According to DFT (r2SCAN), AuSbOS (space group P21, no. 4) has a formation energy from the elements of -0.64 eV atom⁻¹.
According to DFT (r2SCAN), Mn6Ge2P (space group P-62m, no. 189) has a formation energy from the elements of -0.33 eV atom⁻¹.